First-principles data

We ran r²SCAN on La2OS2 in Ibam and found that its volume of the conventional unit cell (20 atoms) is 452.2 Å³.

We ran SevenNet-l3i5 (machine-learned potential) on WNi2Pt4Cu5 in Cm (remark: doubtful: it relaxed to a cell whose proportions differ from the given one's by over 8%) and found that its unit cell volume is 320.0 Å³ and its number of atoms in the cell is 24.

We ran PBEsol on vanadium germanide (V7Ge) in Pm-3 and found that its volume of the unit cell (8 atoms) is 104.2 Å³.

We ran PBEsol on YScAgZn in F-43m and found that its unit cell volume (16 atoms) is 331.0 Å³.